Computed values

[r2SCAN+rVV10] Hg(OH)F (space group R3m): total magnetic moment = 0.00 μB per formula unit
[HSE06] Zr3Co3Zn2Hg (space group #38) (remark: doubtful: the cell isn't fully relaxed; another spin order may be lower): magnetic moment per formula unit = 3.75 μB
[r2SCAN+rVV10] walstromite (BaCa2Si3O9): total magnetic moment = 0.00 μB per formula unit
[r2SCAN+U] V9O17 (space group #2) (remark: the magnetic order is undecided): total magnetic moment = 11.00 μB/formula unit
[HSE03] CdMnSe2 (space group P3m1) (remark: not the ground state): net moment = 5.0 μB/formula unit
[HSE06] Pb3Cl5F (space group Imm2): total spin moment = 0.00 μB/formula unit
[HSE06+D3] LaI3 (space group Cmcm): magnetic moment = 0.00 μB per formula unit
[r²SCAN] CaMgZnAs2 (space group #164): net magnetic moment = 0.00 μB/formula unit
[PBE] YZrBSe (space group P63mc): net magnetic moment = 0.00 μB per formula unit
[r2SCAN+rVV10] LiAgI2 (space group P3m1): magnetic moment = 0.00 μB/formula unit
[PBE+U] ScCoNiO4 (space group Pmc21) (remark: another spin order may be lower): magnetic moment per formula unit = 4.00 μB
[r²SCAN] KGdSSe (space group #160) (remark: other calculations of this phase find no net moment): total magnetic moment = 7.0 μB/formula unit